Computed values

Compound  Space group  Functional  Remark  Result
ReSeS  F$\bar{4}$3m, No. 216  r2SCAN+rVV10  -  net moment per formula unit 0.00 μB
Hg$_{2}$SiSe$_{4}$  I$\bar{4}$, No. 82  r2SCAN+rVV10  -  net magnetic moment per f.u. 0.00 Bohr magnetons
Fe$_{2}$Co$_{3}$Pt$_{5}$  P4/mmm, No. 123  r2SCAN  another spin order may be lower  magnetic moment per formula unit 14.37 μB
TaTe$_{2}$I$_{2}$  P$\bar{1}$, No. 2  r2SCAN+rVV10  -  magnetic moment per formula unit 0.00 μB
HgCd$_{2}$O$_{3}$  R$\bar{3}$m, No. 166  r2SCAN  -  total spin moment 0.00 μB/formula unit
Sr$_{3}$NiO$_{4}$  I4/mmm, No. 139  r2SCAN+U  -  magnetic moment 0.00 μB/formula unit
Sr3Nb6Si4O26  Pmn21  r2SCAN  -  total spin moment 0.00 μB/formula unit
MgFeSn2O6  P1  r2SCAN+U  -  magnetic moment 0.00 μB per formula unit
ErLuCl6  R-3  r2SCAN+rVV10  4f moments left out  total spin moment 0.00 μB per formula unit
CrRuAl$_{3}$  P4mm, No. 99  r2SCAN  -  total spin moment per formula unit 0.99 μB
Sc$_{2}$V$_{2}$As$_{3}$PO$_{16}$  Cm, No. 8  r2SCAN  another spin order may be lower  magnetic moment 4.00 μB per formula unit
BiMnO3  R3  PBE  not the ground state; doubtful: the cells may differ in a second way, such as a distortion that only some of them made, so their differences needn't come from the stated change  magnetic moment 1.0 μB/formula unit
CaV$_{5}$O$_{7}$  P2$_{1}$, No. 4  r2SCAN+U  -  net moment per formula unit 0.00 μB
HfTi2TaO8  Cmmm  r2SCAN  another spin order may be lower  total spin moment per formula unit 1.00 μB
CsCuPdF$_{5}$  Imma, No. 74  r2SCAN  -  magnetic moment 0.00 μB/formula unit
NbCoGa8  Pm-3m  r2SCAN  -  total magnetization 0.00 μB per formula unit
NaTiVO5  Pmn21  r2SCAN+rVV10  -  magnetic moment 0.00 μB/formula unit
ZrTe$_{4}$  P2$_{1}$/m, No. 11  r2SCAN  -  total spin moment 0.00 μB/formula unit
petzite Ag3AuTe2  -  r2SCAN  -  total magnetic moment per formula unit 0.00 μB
ScPd$_{5}$Sn  P4/mmm, No. 123  r2SCAN  -  total magnetic moment 0.00 μB/formula unit
LuFe6Ge6  P6/mmm  r2SCAN  -  net magnetic moment per f.u. 0.00 Bohr magnetons
corundum-type V2O3  R-3c  PBE  other calculations of this phase find no net moment  total magnetic moment per formula unit 2.25 μB
ilmenite-type MnGeO3  R-3  r2SCAN  -  total magnetization 0.00 μB per formula unit
Ni$_{3}$Cu  R$\bar{3}$m, No. 166  PBEsol+SOC  -  net magnetic moment 1.48 μB/formula unit
MoNi$_{4}$P  Pnma, No. 62  r2SCAN  -  net moment per formula unit 0.00 μB
Ba$_{2}$UAs$_{3}$  C2/m, No. 12  r2SCAN  -  net magnetic moment 0.00 μB per formula unit
TiGa3  Pm-3m  r2SCAN  -  total magnetic moment per formula unit 0.00 μB
LiCa$_{2}$CuN$_{2}$  P4$_{2}$/mnm, No. 136  r2SCAN  -  magnetic moment 0.00 μB per formula unit
Sr2Ca2SnS5  C2  r2SCAN  -  net magnetic moment per f.u. 0.00 Bohr magnetons
Mn$_{2}$Co$_{3}$Ni$_{5}$  P4/mmm, No. 123  r2SCAN  another spin order may be lower  magnetic moment per formula unit 15.82 μB
Ti$_{2}$WO$_{7}$  P2$_{1}$/m, No. 11  r2SCAN+rVV10  -  magnetic moment per formula unit 0.00 μB
K$_{2}$EuGeSe$_{5}$  P2$_{1}$/c, No. 14  BLYP  it relaxed far from the starting structure; in its own antiferromagnetic order  total magnetization 0.00 μB per formula unit